Calculated properties

YScIrCu [F-43m], 193Ir Mössbauer spectrum; r2SCAN; isomer shift (IS) at the Ir site relative to Ir metal 2.12 mm/s; QS(Ir) 0.00 mm/s